According to r2SCAN, TiPt8 in I4/mmm has a conventional cell volume of 272.8 Å³, a number of formula units Z of 2 and a volume per atom of 15.15 Å³.
At the HSE06+D3(BJ) level, Sn2Se3Te in P3m1 shows a unit cell volume of 155.5 Å³, a number of atoms in the cell of 6 and a volume per atom of 25.92 Å³.
According to MS2, CsCu2I3 in Cmcm has a volume of the conventional unit cell (Z = 4) of 842.4 Å³ and a volume per atom of 35.10 Å³.
At the r2SCAN level, Sc3Ru2Pd in P4/mmm shows a volume of the conventional unit cell (6 atoms) of 100.4 Å³.
According to r2SCAN, SrLaAu2 in Amm2 has a volume of the conventional unit cell (8 atoms) of 226.7 Å³.
At the PBEsol level, FeAgCu2 in I-4m2 shows a unit cell volume of 102.8 Å³, a number of atoms in the cell of 8 and a volume per atom of 12.85 Å³.
According to PET-MAD-S 1.6+D3(BJ) (machine-learned potential), Sr2Ca4P3At3 in C2/m has a volume of the unit cell (24 atoms) of 774.5 Å³.
At the PBEsol level, Cd2ZnSe3 in P3m1 shows a volume of the conventional unit cell of 314.9 Å³, a number of atoms in the cell of 12 and a volume per atom of 26.24 Å³.
At the PBE level, BAlSb2 in P-4m2 shows a volume of the unit cell of 96.25 Å³ and a number of formula units Z of 1.
At the rev-vdW-DF2 level, ordered HfPtS1.5Se2.5 in P3m1 shows a cell volume V of 267.7 Å³ and a number of atoms in the cell of 12.
According to optB88-vdW, PbSn4Se5 in I4/mmm has a cell volume (Z = 2) of 582.3 Å³.
According to r²SCAN+rVV10, CdAl4S7 in Pmn2_1 has a volume of the unit cell (Z = 2) of 601.2 Å³.